At the r2SCAN+rVV10 level, C₁₄H₁₁NO₂ [P-1, No. 2] shows a distance to the convex hull of 167 meV atom⁻¹, an E_coh per atom of 5.31 eV/atom and a mass density of 1.53 g/cm3.

At the r2SCAN level, InCo₄Y₄ [C2/m, No. 12] shows a plasma energy of 1.77 eV, a root-mean-square Fermi velocity of 2.12 ×10⁵ m/s, a ρ·λ of 36.2 ×10⁻¹⁶ Ω m², a minimum plasma frequency of 1.25 eV, an ωp,max of 2.26 eV and a ρ × λ (best axis) of 24.8 ×10⁻¹⁶ Ω m².

At the r2SCAN level, ordered Sr₀.₈Ca₀.₂ [C2/m, No. 12] (remark: metallic, and in good metals electrons carry most of the heat) shows a Pugh's ratio B/G of 2.46, a longitudinal sound velocity of 2.82 km s⁻¹, a transverse sound velocity of 1.45 km s⁻¹, an average sound velocity of 1.62 km s⁻¹, a T_Debye of 128 K and a minimum lattice contribution to the thermal conductivity of 0.22 W/m·K.

According to r2SCAN, BiAgCs₂F₆ [Fm-3m, No. 225] has a shear modulus of 12.5 GPa, an elastic modulus (E) of 34.2 GPa, a Poisson ratio of 0.37, a mass density of 5.65 g/cm3, a B of 43.4 GPa and an A^U of 0.42.